DFT results

We ran DFT (PBEsol) on orthorhombic Ca2 Cd1 Pt2 [Immm] and found that its enthalpy of formation is -0.78 eV per atom. We ran DFT (r2SCAN) on rhombohedral LaAl4Cm3O12 [R32] and found that its enthalpy of formation is -3.51 eV per atom. We ran r2SCAN+rVV10 on monoclinic Ag1 I3 K1 Tl1 [P2_1/m] and found that its enthalpy of formation is -0.87 eV per atom. When rhombohedral plutonium oxide chloride [R-3m] is calculated with r2SCAN+rVV10, the enthalpy of formation is -3.11 eV per atom. Experiment gives PuOCl (P4/nmm) a formation enthalpy of -222.7 kcal/mol (298 K).